DFT (r2SCAN) predicts that Y5Rh2Bi (I4/mcm) (remark: metallic, and in good metals electrons carry most of the heat) has a bulk/shear modulus ratio of 3.29, a speed of sound (longitudinal) of 3.51 km/s, a transverse sound velocity of 1.64 km/s, a vm of 1.84 km/s, a T_Debye of 185 K and a minimum lattice thermal conductivity κ_min of 0.43 W m-1 K-1. r2SCAN+rVV10 gives Sr2P2Se6 (P21/c) a bulk/shear modulus ratio of 2.04, a speed of sound (longitudinal) of 3.52 km/s, a transverse sound velocity of 1.92 km/s, a vm of 2.14 km/s, a T_Debye of 213 K and a minimum lattice thermal conductivity κ_min of 0.46 W m-1 K-1. DFT (r2SCAN) predicts that VCrAlC (P63mc) (remark: metallic, and in good metals electrons carry most of the heat) has a bulk/shear modulus ratio of 1.19, a speed of sound (longitudinal) of 8.19 km/s, a transverse sound velocity of 5.15 km/s, a vm of 5.67 km/s, a T_Debye of 745 K and a minimum lattice thermal conductivity κ_min of 2.0 W m-1 K-1. DFT (r2SCAN) gives BaCuF5 (Immm) a bulk/shear modulus ratio of 2.44, a speed of sound (longitudinal) of 4.02 km/s, a transverse sound velocity of 2.07 km/s, a vm of 2.32 km/s, a T_Debye of 288 K and a minimum lattice thermal conductivity κ_min of 0.79 W m-1 K-1. DFT (r2SCAN) predicts that Y2Pd3AgGa4 (P-4m2) (remark: metallic, and in good metals electrons carry most of the heat) has a bulk/shear modulus ratio of 5.92, a speed of sound (longitudinal) of 4.16 km/s, a transverse sound velocity of 1.54 km/s, a vm of 1.75 km/s, a T_Debye of 197 K and a minimum lattice thermal conductivity κ_min of 0.57 W m-1 K-1. DFT (r2SCAN) gives SrZn2Al6 (P4/mmm) (remark: metallic, and in good metals electrons carry most of the heat) a bulk/shear modulus ratio of 2.27, a speed of sound (longitudinal) of 5.45 km/s, a transverse sound velocity of 2.87 km/s, a vm of 3.21 km/s, a T_Debye of 362 K and a minimum lattice thermal conductivity κ_min of 0.89 W m-1 K-1. DFT (r2SCAN) predicts that LaInO3 (P63cm) has a bulk/shear modulus ratio of 2.63, a speed of sound (longitudinal) of 5.74 km/s, a transverse sound velocity of 2.89 km/s, a vm of 3.24 km/s, a T_Debye of 385 K and a minimum lattice thermal conductivity κ_min of 1.0 W m-1 K-1. r2SCAN+rVV10 predicts that ZrVSe4 (C2/m) (remark: metallic, and in good metals electrons carry most of the heat) has a bulk/shear modulus ratio of 1.73, a speed of sound (longitudinal) of 3.37 km/s, a transverse sound velocity of 1.93 km/s, a vm of 2.14 km/s, a T_Debye of 224 K and a minimum lattice thermal conductivity κ_min of 0.50 W m-1 K-1. DFT (r2SCAN) gives Li6Gd2UN6 (P-31m) a bulk/shear modulus ratio of 1.55, a speed of sound (longitudinal) of 5.80 km/s, a transverse sound velocity of 3.41 km/s, a vm of 3.78 km/s, a T_Debye of 498 K and a minimum lattice thermal conductivity κ_min of 1.4 W m-1 K-1. r2SCAN+U predicts that MnO(SO4) (C2/c) has a bulk/shear modulus ratio of 1.62, a speed of sound (longitudinal) of 6.85 km/s, a transverse sound velocity of 3.98 km/s, a vm of 4.42 km/s, a T_Debye of 590 K and a minimum lattice thermal conductivity κ_min of 1.7 W m-1 K-1. DFT (r2SCAN) gives Ti2MnRh3 (P4/mmm) (remark: metallic, and in good metals electrons carry most of the heat) a bulk/shear modulus ratio of 3.36, a speed of sound (longitudinal) of 5.51 km/s, a transverse sound velocity of 2.54 km/s, a vm of 2.87 km/s, a T_Debye of 349 K and a minimum lattice thermal conductivity κ_min of 0.99 W m-1 K-1. DFT (r2SCAN) predicts that Ag5Al4 (P-1) (remark: metallic, and in good metals electrons carry most of the heat) has a bulk/shear modulus ratio of 2.36, a speed of sound (longitudinal) of 4.78 km/s, a transverse sound velocity of 2.49 km/s, a vm of 2.79 km/s, a T_Debye of 326 K and a minimum lattice thermal conductivity κ_min of 0.84 W m-1 K-1. DFT (r2SCAN) predicts that MgRuSn (P4/nmm) (remark: metallic, and in good metals electrons carry most of the heat) has a bulk/shear modulus ratio of 2.35, a speed of sound (longitudinal) of 4.32 km/s, a transverse sound velocity of 2.25 km/s, a vm of 2.52 km/s, a T_Debye of 277 K and a minimum lattice thermal conductivity κ_min of 0.67 W m-1 K-1. DFT (r2SCAN) predicts that SrMg2Au2Ga2 (R-3m) (remark: metallic, and in good metals electrons carry most of the heat) has a bulk/shear modulus ratio of 2.01, a speed of sound (longitudinal) of 3.78 km/s, a transverse sound velocity of 2.07 km/s, a vm of 2.30 km/s, a T_Debye of 245 K and a minimum lattice thermal conductivity κ_min of 0.56 W m-1 K-1. r2SCAN+U gives murdochite-type Mg6MnO8 a bulk/shear modulus ratio of 1.33, a speed of sound (longitudinal) of 9.04 km/s, a transverse sound velocity of 5.54 km/s, a vm of 6.12 km/s, a T_Debye of 852 K and a minimum lattice thermal conductivity κ_min of 2.5 W m-1 K-1. DFT (r2SCAN) predicts that Y3PtAl5 (P-62m) (remark: metallic, and in good metals electrons carry most of the heat) has a bulk/shear modulus ratio of 1.36, a speed of sound (longitudinal) of 5.84 km/s, a transverse sound velocity of 3.55 km/s, a vm of 3.92 km/s, a T_Debye of 426 K and a minimum lattice thermal conductivity κ_min of 0.96 W m-1 K-1.